Computed values

| crystal | space group | system | theory | isomer shift against a source in SmPd3 (Gd) [mm/s] | quadrupole coupling (Gd) [mm/s] | field gradient Vzz (Gd) [×10²¹ V/m²] | field gradient's asymmetry (Gd) |
|---|---|---|---|---|---|---|---|
| GdTa3O9 | Pnma | 155Gd Mössbauer spectrum | r²SCAN | 0.62 | 8.20 | 18.6 | 0.65 |
| Gd3CuSiS7 | P63 | 155Gd Mössbauer spectrum | r²SCAN | 0.62 | -4.63 | -10.5 | 0.84 |